DFT results

Mg2LiCd3Cu2 in C222, no. 21; SevenNet-l3i5 (machine-learned potential); volume of the conventional unit cell (16 atoms) 283.5 Å³